Calculated properties

compound & space group & theory & remark & result \\
\hline
NiCuTi₄ & P4/mmm, no. 123 & EAM (force field) & doubtful: it relaxed to a cell whose proportions differ from the given one's by over 8% & unit cell volume (Z = 1) 93.18 Å³ \\
ordered MgS₀.₂Se₀.₈ & Immm, no. 71 & r2SCAN meta-GGA & - & unit cell volume (20 atoms) 396.2 Å³ \\
monoclinic arsenic tritelluride & - & r²SCAN+D3(BJ) & - & unit cell volume 580.2 Å³; number of formula units Z 4 \\
Rh2O3(II)-type gallium(III) oxide & - & SevenNet-l3i5 (machine-learned potential) & - & unit cell volume 196.3 Å³; number of formula units Z 4; volume per atom 9.815 Å³ \\
Cu₃Ti₃Sb₄ & R-3m, no. 166 & r²SCAN+rVV10 & - & unit cell volume (hexagonal axes, 30 atoms) 569.4 Å³ \\
Nd2LuGa5O12 & I-42d & r2SCAN meta-GGA & - & unit cell volume (Z = 8) 1920 Å³ \\
MgLaGa2 & P4/mmm & rev-vdW-DF2 & - & unit cell volume 92.66 Å³; number of atoms in the cell 4; volume per atom 23.16 Å³ \\
InCuAgAu₂ & R3m, no. 160 & DFT (PBEsol) & - & unit cell volume (hexagonal axes, Z = 3) 253.6 Å³ \\